monoclinic Mg2FeO4 in C2/c, double counting: following, kelvin: 600 by PBEsol+DMFT at 600 K, paramagnetic -> paramagnetic bandgap Eg calculated with DMFT 1.3 eV, largest dynamically screened local magnetic moment along a single axis in the paramagnetic phase (DMFT) 3.9 μB, maximum root-mean-square z component of the instantaneous local moment in DMFT 3.98 μB
tetragonal Mg2Rh2PdSn4(103) surface in I-4m2 by RPBE -> H adsorption energy (RPBE) -0.41 eV, adsorption energy of CO calculated with the RPBE functional -1.51 eV, difference in adsorption energy (H minus CO) calculated with the RPBE functional 1.11 eV
rhombohedral Li2TaNbO6 in R-3, -3.6% uniaxial strain along [0001], other dimensions held by DFT-PBEsol (remark: without LO-TO splitting) -> highest-frequency Γ mode without LO–TO splitting 918 cm-1
TaRhAl2 in P4/mmm by MACE-MPA-0 (machine-learned potential) -> lowest optical phonon frequency at Γ (imaginary shown as negative) 67.52 cm-1
rhombohedral GaAlN2 in R3m, +1.6% biaxial strain in the (0001) plane by DFT-r2SCAN -> me* 0.23 m0
orthorhombic LaAlO3 in Imma by DFT-PBE -> calculated density 6.37 g/cc, E_coh per atom 6.68 eV per atom; vs experimental value: LaAlO3 (perovskite, R-3c): density = 6.532 g/cm³ (from unit-cell volume)
AlRh in R-3m by DFT-PBEsol -> density of electronic states g(E) within roughly 0.4 eV on either side of the Fermi level 0.345 states/eV per atom, G_Hill 108.1 GPa, Young's modulus (Voigt–Reuss–Hill average) 277.4 GPa, maximum zone-centre vibrational frequency of the computational cell 323.2 cm-1, polycrystalline Poisson's ratio ν (Hill average) 0.283, longitudinal wave velocity of the polycrystalline aggregate 6.596 km/s
spinel FeCr2S4 in Fd-3m by r2SCAN+rVV10 -> calculated density 3.92 g/cc, E_coh per atom 4.47 eV per atom; vs experimental value: density = 3.842 g/cm³ (daubréelite, X-ray)
tetragonal PdPtGe2 in P4mm, started as Pmm2 by DFT-PBE -> V/N 16.5 Å^3/atom
trigonal Ca2SnSbI5 in P3m1 by r2SCAN+rVV10 -> V/N 40.1 Å^3/atom
tetragonal YScGa2N4 in P4mm by DFT-PBEsol -> lowest optical phonon frequency at Γ (imaginary shown as negative) -221.2 cm-1
monoclinic Mn3NiSi in Cm by DFT-r2SCAN -> E_form -0.26 eV per atom
MnFe4F15 in C2 by r2SCAN+U -> net magnetic moment μ 0.00 μB per atom
tetragonal LaCoGe in P4/nmm by DFT-PBE -> G 31.9 GPa, E 81 GPa
orthorhombic NaNO2 in Imm2 by DFT-r2SCAN -> self-trapping energy EST of a hole 1.52 eV, hole polaron level above the VBM 3.09 eV
tetragonal InGa3Al in I4mm by DFT-r2SCAN -> E_form 0.07 eV per atom
tetragonal Sr2HfZrO6 in I4/m, -3% biaxial strain in the (110) plane by DFT-r2SCAN -> energy relative to the unstrained structure 33.54 meV per atom, average in-plane stress (tensile positive) -13.31 GPa
LiCoO2 in Fd-3m by r2SCAN+rVV10 -> calculated density 5.19 g/cc, signed distance to the hull of all other phases (positive above) -53 meV per atom, E_coh per atom 4.87 eV per atom; vs experimental value: LiCoO2 (α-NaFeO2 type, R-3m): density = 5.06 g/cm³ (theoretical density of the crystal)
tetragonal Ga3P2As in I-4m2 by DFT-r2SCAN -> calculated minimum direct band gap 1.756 eV
Li8PbO6 in R-3 by PET-MAD-S 1.6 (machine-learned potential) -> orientation-averaged phonon thermal conductivity at 300 K 3.538 W/mK, 300 K lattice thermal conductivity (LTC) transverse to the c axis 3.456 W/mK, κph ∥ c at 300 K 3.700 W/mK, Tr(κL)/3 at 300 K with zero isotopic mass variance 3.544 W/mK
tetragonal Rh3IrAl4 in P4/mmm by DFT-r2SCAN -> calculated density 9.54 g/cc, signed distance to the hull of all other phases (positive above) 0 meV per atom, E_coh per atom 5.86 eV per atom, DOS at EF 0.22 per eV per atom
orthorhombic Mn2Fe4AlS8 in Amm2 by DFT-r2SCAN -> calculated density 3.36 g/cc, signed distance to the hull of all other phases (positive above) 72 meV per atom, E_coh per atom 4.24 eV per atom, DOS at EF 0.39 per eV per atom
orthorhombic U3Pd2Ga9 in Immm by DFT-r2SCAN -> largest atom-resolved magnetic moment 2.67 μB, μ_0M_s 0.00 T, spin polarization ratio at the Fermi energy (absolute value) 0.0 %, FM stabilisation energy against the most favourable competing order -8 meV per magnetic atom
trigonal TiTaC in P3m1 by DFT-r2SCAN -> basal-plane ρλ 8.675 10⁻¹⁶ Ω m², bulk resistivity × MFP, c direction 7.781 10⁻¹⁶ Ω m²
triclinic NaLuAu2Cl6 in P-1 by DFT-r2SCAN -> V/N 27.2 Å^3/atom
triclinic Bi2OCl2F2 in P-1, gap: HSE06, wavelength: 589, thickness: 500 by an independent-particle absorption spectrum (r2SCAN+rVV10, shifted to HSE06's gap) -> calculated optical absorption edge minus bandgap 0.39 eV, spread of the absorption onset energy E_onset between polarisations 0.37 eV, α(589 nm) 0.00 per μm, photovoltaic efficiency limit for an absorber thickness of 500 nm 0.0 %, index of refraction at 589 nm 2.14, refractive-index anisotropy at 589 nm 0.162
ZnSiN2 in R-3m, +1.5% uniaxial strain along [1-100] by PBEsol on HSE06 bands with spin–orbit coupling -> directionally averaged electron mobility at 300 K 135.8 cm2/V·s, electron mobility along the stress direction at 300 K 141.0 cm2/V·s, μn (⊥ stress, avg., 300 K) 133.2 cm2/V·s
hexagonal LiIr2Zn in P-6m2 by DFT-r2SCAN -> calculated density 13.89 g/cc, E_coh per atom 4.49 eV per atom, DOS at EF 0.833 per eV per atom
tetragonal B2SbP in P-4m2 by DFT-PBEsol (remark: doubtful: it includes the strain energy of another functional's geometry) -> excess enthalpy over a mechanical mixture of F-43m BP and F-43m BSb 131.8 meV per atom
rhombohedral NaScSe2 in R-3m by PET-OMAD-S (machine-learned potential) -> V/N 22.5 Å^3/atom
YRh2B2 in I4/mmm by r2SCAN, from the Fermi surface -> average plasma frequency ωp 5.05 eV
tetragonal Zr2RhIrSn2 in P-4m2 by DFT-r2SCAN -> calculated E_gap 0.00 eV